First-principles data

Calculations on ZrIr3 in contact with GaSb (110) with r²SCAN with HSE06 band edges (remark: this method failed its lab check) yield a ΦBn of 0.50 eV and a ΦBp of 0.04 eV.
With r²SCAN+rVV10 with HSE06 band edges, we obtain for the calcite-structured CaCO3 (10−14)–Rh (001) interface a ΦBn of 4.22 eV.
Calculations on the Nb (100)–1L SnS2 interface with r²SCAN+rVV10 with HSE06 band edges (remark: the sheet didn't stay whole; this method failed a lab check: a barrier's change between two contacts, against spectra) yield a ΦBn of 0.311 eV and a ΦBp of 2.153 eV.
With r²SCAN+rVV10 with HSE06 band edges, we obtain for the HfO2 (100) (polar orthorhombic hafnia type)–Ni (001) interface a ΦBn of 2.07 eV. Measurements on Ni on HfO2 find a Schottky barrier for electrons of 3.4 eV (ALD film on (100) Si, internal photoemission).
With r²SCAN+rVV10 with HSE06 band edges, we obtain for the pseudobrookite-structured Ta3N5 (011)–Rh (001) interface a ΦBn of 0.54 eV.
With r²SCAN+rVV10 with HSE06 band edges, we obtain for an Au (111) [Fm-3m] contact on K3Bi (0001) [P63/mmc] (remark: this method failed a lab check: a barrier's change between two metals on one substrate) a ΦBn of -0.49 eV.